Calculated properties

Crystal & Symmetry & System & Method & Remark & Result \\
\hline
Ni-Ir-Zn-Ga compound NiIr$_4$ZnGa$_2$ & #123 & - & r2SCAN & - & main component V$_{zz}$ of the EFG tensor at Ni 0.99 ×10²¹ V/m²; (V$_{xx}$ − V$_{yy}$)/V$_{zz}$ at the Ni site 0.00; abs(C$_Q$) for Ni 3.86 MHz; frequency of the uppermost Ni NQR line 1.93 MHz; main component V$_{zz}$ of the EFG tensor at Zn -0.06 ×10²¹ V/m²; (V$_{xx}$ − V$_{yy}$)/V$_{zz}$ at the Zn site 0.00 \\
SrScNi10 & Pmmm & - & r2SCAN & - & abs(C$_Q$) for Sc 20.4 MHz; frequency of the uppermost Sc NQR line 4.36 MHz \\
cesium indium sulfide CsInS$_2$ & #166 & keeping the CsScS$_2$ lattice & AK13 & - & direction-averaged hole mass m$_h$ (harmonic mean) 0.977 m_e \\
cesium sodium calcium chloride Cs$_2$NaCaCl$_5$ & #36 & - & r2SCAN+rVV10 & - & electron DOS mass m$_{de}$ 0.65 m_e; effective conduction band density of states (300 K) 1.3e+19 cm⁻³; energy offset of the second conduction band from the first 0.04 eV; hole effective mass 16 m_e; m$_{dh}$* 20 m_e; valence band effective density of states N$_v$ at 300 K 2.3e+21 cm⁻³ \\
FeNi$_3$(100) on AlF$_3$(01$\bar{1}$2) & - & - & r2SCAN+rVV10 with HSE06 band edges & this method failed a lab check: a barrier's change between two metals on one substrate & Schottky barrier Φ$_n$ 1.91 eV; Schottky barrier Φ$_p$ 8.83 eV \\
Sr-Ag-In compound Sr$_2$Ag$_3$In & #8 & - & PET-MAD-S 1.6 (machine-learned potential) & - & Hill shear modulus 16.99 GPa; modulus of elasticity (Hill average) 44.70 GPa; polycrystalline Poisson's ratio ν (Hill average) 0.316; longitudinal wave speed c$_L$ in a polycrystal 3.144 km s⁻¹; shear sound speed (polycrystalline) 1.631 km s⁻¹; Debye temperature derived from elastic moduli 182.1 K \\
Ti$_4$C$_3$N & #166 & - & r2SCAN & - & average interband dielectric loss factor ε″ over the 800–2500 nm band 19 \\
Sr2Nb2O5N & P4/mmm & - & r2SCAN & - & imaginary part of the interband dielectric function at 3 eV 0.47; imaginary part of the interband dielectric function at 5 eV 3.9 \\
Ca$_2$Al$_2$O$_5$(010) grown on rhombohedral Al$_2$O$_3$(01$\bar{1}$2) & - & - & r2SCAN+rVV10 with HSE06 band edges & - & valence band offset E$_v$(Ca$_2$Al$_2$O$_5$) − E$_v$(Al$_2$O$_3$) 0.367 eV; conduction band offset E$_c$(Ca$_2$Al$_2$O$_5$) − E$_c$(Al$_2$O$_3$) -2.54 eV \\
magnesium cadmium gallium sulfide MgCdGa$_4$S$_8$ & #81 & (201)-oriented surface & r2SCAN & perhaps lowered by a distortion & specific surface energy 0.6 J/m^2 \\
MoN(10$\bar{1}$0)/TaSi$_2$(0001) & - & - & r2SCAN+rVV10 & - & interfacial work of separation 3.63 J/m^2; shortest interfacial contact distance 1.79 Å \\
Yb-Cd compound YbCd & #221 & (111)-oriented surface, outermost layer half a plane of Cd, subsurface Yb & r2SCAN & - & mean in-plane tensile surface stress 0.5 N/m \\
MnCu$_2$GeTe$_2$S$_2$ & #5 & 300 K & r2SCAN & - & a-axis lattice thermal conductivity 4.7 W/(m·K); lattice thermal conductivity along the b axis 4.7 W/(m·K); lattice thermal conductivity along [001] 4.8 W/(m·K) \\
Sr-Y-Ga compound SrYGa$_2$ & #123 & - & r2SCAN & - & DOS at the Fermi level 0.45 per eV per atom \\
aluminum bismuth antimonide Al$_2$BiSb & #122 & bismuth self-interstitial & r2SCAN+rVV10 with HSE06 band edges & further charges may be stable & E$_{ZPL}$ (hole capture, initial charge -1) 0.74 eV; Franck-Condon shift d$_{FC}$ for capture of a hole by a center of charge -1 0.14 eV; mean phonon energy E$_{ph}$ for capture of a hole by the -1 charge state 23 meV; lower bound on the Huang–Rhys factor S for hole capture in charge state -1 6.3; crossing-point barrier for nonradiative multiphonon hole capture by the center in charge state -1 0.61 eV; photoluminescence peak energy for radiative recombination of a valence-band hole with the defect in charge state -1 0.59 eV \\
Sc-Ru-In compound ScRuIn$_2$ & #63 & - & r2SCAN & - & main component V$_{zz}$ of the EFG tensor at Sc 3.69 ×10²¹ V/m²; (V$_{xx}$ − V$_{yy}$)/V$_{zz}$ at the Sc site 0.78; abs(C$_Q$) for Sc 19.6 MHz; frequency of the uppermost Sc NQR line 3.93 MHz; main component V$_{zz}$ of the EFG tensor at Ru -8.00 ×10²¹ V/m²; (V$_{xx}$ − V$_{yy}$)/V$_{zz}$ at the Ru site 0.19 \\
Fe$_4$CaSb$_{12}$ skutterudite & - & - & r2SCAN & - & V/N 23 Å3/atom \\
Ba-Ir-Ga compound BaIr$_2$Ga$_2$ & #70 & - & r2SCAN & - & σ$_{abs}$/V for a small spherical nanoparticle in water at λ = 400–700 nm 16 μm²/μm³; σ$_{abs}$/V for a small spherical nanoparticle in water at λ = 700–1350 nm 5.4 μm²/μm³ \\
RbH2I3O9 & P1 & Cl on O's site, site 1a at 0.0 0.58 0.06 & HSE06 & - & (+/0) CTL above the VBM 2.66 eV; (+/0) CTL below the CBM 2.18 eV; (0/-) CTL above the VBM 2.72 eV; (0/-) CTL below the CBM 2.12 eV \\
Sc-Fe-Bi compound Sc$_{12}$Fe$_6$Bi & #204 & - & r2SCAN & - & crystal density 4.73 g cm⁻³ \\
lanthanum magnesium palladium germanide LaMgPdGe$_2$ & #119 & - & r2SCAN & - & σ$_{abs}$/V for a small spherical nanoparticle in water at λ = 400–700 nm 15 μm²/μm³; σ$_{abs}$/V for a small spherical nanoparticle in water at λ = 700–1350 nm 6.6 μm²/μm³ \\
Ca2MnIr3Ge4 & P-4m2 & - & r2SCAN & - & G-modulus 35.8 GPa; Young's modulus 98.0 GPa; ν 0.37; crystal density 9.18 g cm⁻³; B 122 GPa; universal anisotropy index A^U 0.44 \\
KAuSe & Cmcm & holes & r2SCAN with spin–orbit coupling & - & max. power factor/τ (Seebeck magnitude ≥ 100 μV/K, T = 300 K) 5.9 ×10¹⁰ W/(m K² s) \\
silver thallium zirconium sulfide Ag$_3$TlZrS$_4$ & #215 & -1% biaxial strain parallel to (001) & r2SCAN & - & direction-averaged hole mass m$_h$ (harmonic mean) 0.806 m_e; energy difference ΔE with respect to the unstrained lattice 1.170 meV atom⁻¹; average in-plane stress (tensile positive) -0.653 GPa \\
Mg3Rh2Cu3 & Pmmm & - & r2SCAN & - & L* (CIELAB colour) 80; a* coordinate in CIELAB color space 2; b* value 3; CIELAB chroma C* 4 \\
iron palladium fluoride FePdF$_6$ & #148 & - & r2SCAN+U & - & valence band effective density of states N$_v$ at 300 K 5e+19 cm⁻³; VB1–VB2 splitting in the spin channel of the VBM 1.19 eV; E$_{VBM}$ − E$_{VBM}$(opposite spin) 0.91 eV \\
(O2)RuF5 & Immm & - & r2SCAN+rVV10 & - & volume dependence of the magnetic moment, ∂ln m/∂ln V 0.06; B 10.8 GPa \\
sodium vanadium hydride Na$_6$VH$_8$ & #225 & - & r2SCAN & - & main component V$_{zz}$ of the EFG tensor at Na 1.31 ×10²¹ V/m²; (V$_{xx}$ − V$_{yy}$)/V$_{zz}$ at the Na site 0.60; abs(C$_Q$) for Na 3.29 MHz; frequency of the uppermost Na NQR line 1.74 MHz; main component V$_{zz}$ of the EFG tensor at V -0.012 ×10²¹ V/m²; (V$_{xx}$ − V$_{yy}$)/V$_{zz}$ at the V site 0.00 \\
rubidium platinum osmium oxide RbPtOsO$_6$ & #74 & - & r2SCAN & - & number of 4p electrons per rubidium atom in filled states 6.0; occupied Rb 4p band center relative to the Fermi level -9.86 eV; number of 5d electrons per platinum atom in filled states 7.5; occupied Pt 5d band center relative to the Fermi level -4.31 eV; number of 5d electrons per osmium atom in filled states 5.0; occupied Os 5d band center relative to the Fermi level -5.81 eV \\
RbK2TlI4 & P2/m, no. 10 & - & r2SCAN+rVV10 & - & electron effective mass 0.59 m_e \\
ErBi2O4Cl & P4/mmm & Bi vacancy, in the growth that favours it most & r2SCAN with HSE06 band edges & further charges may be stable & formation energy in the -3 charge state with the Fermi level at the valence band maximum 7.45 eV \\
Sc-Cu-Ga compound Sc$_2$CuGa$_2$ & #12 & neutral copper-on-scandium antisite defect (10-fold site), 30-atom simulation cell & HSEsol & - & DOS within ~0.4 eV of E$_F$ 0.399 states/eV per atom \\